Calculated properties

Formula	Space group	System	Functional	3D migration barrier [eV]
Zn4Se3S	P-43m	S_{i} diffusion, path: the easiest that leads in all three directions	r2SCAN on a learned potential's paths	0.50